DFT results

ZrSi2-type hafnium digermanide
functional: SevenNet-0 (machine-learned potential)
volume of the unit cell: 218.1 Å³
number of formula units Z: 4

LiScZn4Ge4 (P4mm)
functional: optB88-vdW
volume of the unit cell (10 atoms): 187.6 Å³
volume per atom: 18.76 Å³

CuAgGa2Se4 (I-4)
functional: r2SCAN meta-GGA
volume of the unit cell (16 atoms): 373.2 Å³

Ba3WO3N2 (Cc)
functional: r2SCAN+rVV10
volume of the unit cell (Z = 4): 657.7 Å³

LiSc2NbC2 (R-3m)
functional: r2SCAN meta-GGA
volume of the unit cell (hexagonal axes): 289.1 Å³
number of atoms in the cell: 18

BaSrHf2O6 (I-42m)
functional: DFT (PBE)
volume of the unit cell: 289.3 Å³
number of atoms in the cell: 20

CoRu8 (I4/mmm)
functional: r2SCAN meta-GGA
volume of the unit cell (18 atoms): 239.9 Å³
volume per atom: 13.33 Å³

LiGa2BrCl6 (P1)
functional: r2SCAN+rVV10
volume of the unit cell: 261.8 Å³
number of atoms in the cell: 10

LuSbO4 (P2/c)
functional: r2SCAN meta-GGA
volume of the unit cell: 149.8 Å³
number of atoms in the cell: 12

iron diboride (FeB2) (P63/mmc)
functional: r2SCAN meta-GGA
volume of the unit cell: 45.19 Å³
number of formula units Z: 2

Mn4AlSnGe (P3m1)
functional: r2SCAN meta-GGA
volume of the unit cell (21 atoms): 335.6 Å³

CdGa2GeO6 (P-3m1)
functional: rVV10
volume of the unit cell (Z = 1): 121.6 Å³

CsSc2ThAsTe3 (R3m)
functional: r2SCAN meta-GGA
volume of the unit cell (hexagonal axes, 24 atoms): 741.1 Å³

BaNi2S3 (Cmcm)
functional: r2SCAN meta-GGA
volume of the unit cell: 489.6 Å³
number of formula units Z: 4

Dy5W(BO3)6 (P-1)
functional: r2SCAN meta-GGA
volume of the unit cell (Z = 1): 345.6 Å³

Hf3Ta2Ga3 (P63/mcm)
functional: r2SCAN meta-GGA
volume of the unit cell (16 atoms): 292.0 Å³
volume per atom: 18.25 Å³

PtPd2Cu9 (P4/mmm)
functional: r2SCAN meta-GGA
volume of the unit cell: 149.6 Å³
number of formula units Z: 1

Sr3Ni2PuO9 (P-3m1)
functional: r2SCAN+U
volume of the unit cell (Z = 1): 190.2 Å³

RbK2P (Fm-3m)
functional: DFT (PBEsol)
volume of the unit cell (Z = 4): 500.7 Å³

ZnHg4SeTe4 (Imm2)
functional: PET-OMAD-S (machine-learned potential)
volume of the unit cell: 641.1 Å³
number of atoms in the cell: 20

gallium(III) telluride (Ga2Te3) (R-3m)
functional: DFT-LDA
volume of the unit cell (hexagonal axes, Z = 3): 380.9 Å³
volume per atom: 25.39 Å³

titanium dioxide (TiO2) (Pmmn)
functional: r2SCAN+rVV10
volume of the unit cell: 65.76 Å³
number of formula units Z: 2

MnGaB (Cmmm)
functional: r2SCAN meta-GGA
volume of the unit cell: 140.0 Å³
number of formula units Z: 4

CuAu5Al4 (Immm)
functional: r2SCAN meta-GGA
volume of the unit cell (20 atoms): 333.8 Å³
volume per atom: 16.69 Å³

Ti6AgSn2 (P-62m)
functional: optB86b-vdW
volume of the unit cell: 163.9 Å³
number of atoms in the cell: 9

B3 silver bromide
functional: RPBE+D3
volume of the unit cell: 254.8 Å³
number of formula units Z: 4

Ga5AgS8 (F-43m)
functional: PET-MAD-S 1.6 (machine-learned potential)
volume of the unit cell (56 atoms): 1077 Å³

Pt6Ge2Si (P-62m)
functional: optPBE-vdW
volume of the unit cell: 141.5 Å³
number of formula units Z: 1

In3P2Sb (P3m1)
functional: r2SCAN+D3(BJ)
volume of the unit cell: 169.9 Å³
number of atoms in the cell: 6
volume per atom: 28.31 Å³

LaAlGe2 (P-3m1)
functional: r2SCAN meta-GGA
volume of the unit cell: 184.4 Å³
number of atoms in the cell: 8
volume per atom: 23.05 Å³

C15 ScIr2
functional: r2SCAN meta-GGA
volume of the unit cell (Z = 8): 400.7 Å³
volume per atom: 16.70 Å³

PtAg4 (I4/m)
functional: PET-OMat-S (machine-learned potential)
volume of the unit cell: 172.1 Å³
number of formula units Z: 2